Simulation summary

1. Sc4SnC2Se (P-6m2): r2SCAN mean atomic volume 17.5 Å3/atom
2. Nb2AlMo intermetallic (No. 123): PBEsol mean atomic volume 16.5 Å3/atom
3. ruthenium boride (RuB3) (No. 11): r2SCAN mean atomic volume 8.4 Å3/atom
4. strontium silver telluride (SrAgTe2) (No. 139): r2SCAN+rVV10 DOS(E_F) (with SOC) 0.11 per eV per atom
5. lanthanum erbium sulfide (LaEr3S6) (No. 11): r2SCAN shear modulus G 37.9 GPa, E-modulus 97.9 GPa, Poisson's ratio σ 0.29, density 5.89 g cm⁻³, hydrostatic bulk modulus 78.1 GPa, universal anisotropy index A^U 0.21
6. Sc4RhPd2 (R-3m): r2SCAN plasma frequency 3.54 eV, rms Fermi velocity ⟨v_F²⟩^(1/2) 4.70 ×10⁵ m/s, product of resistivity and mean free path 19.1 ×10⁻¹⁶ Ω m², min. plasma freq. 3.31 eV, ħω_p (max) 3.65 eV, ρλ along the most favorable axis 18.0 ×10⁻¹⁶ Ω m²
7. barium calcium gallium oxide (BaCaGa4O8) (No. 44), vacant O site, Wyck. 4d, x/a = 0, y/b = 0.33, z/c = 0.08: DD-RSH-CAM (remark: further charges may be stable) charge-state transition level (+2/0) referenced to the VBM 4.12 eV, charge-state transition level (+2/0) under the CBM 2.66 eV
8. CaPd4Al8 intermetallic (No. 139): r2SCAN plasma frequency 4.55 eV, rms Fermi velocity ⟨v_F²⟩^(1/2) 7.30 ×10⁵ m/s, product of resistivity and mean free path 18.0 ×10⁻¹⁶ Ω m², min. plasma freq. 3.95 eV, ħω_p (max) 4.82 eV, ρλ along the most favorable axis 16.5 ×10⁻¹⁶ Ω m²
9. barium protactinium arsenide (Ba2PaAs3) (No. 12): r2SCAN+rVV10 mean atomic volume 31.7 Å3/atom
10. silver indium fluoride (Ag5In2F12) (No. 12): r2SCAN calculated bandgap 0.53 eV
11. Ba2Ag6Zn3 intermetallic (No. 189): r2SCAN ΔE_f -0.14 eV/atom
12. indium aluminum nitride (InAl2N3) (No. 36), n-type carriers: PBEsol on HSE06 bands μ_drift (∥ a, 300 K) 530 cm² V⁻¹ s⁻¹, drift mobility μ_b along b at T = 300 K 550 cm² V⁻¹ s⁻¹, drift mobility μ_c along c at T = 300 K 360 cm² V⁻¹ s⁻¹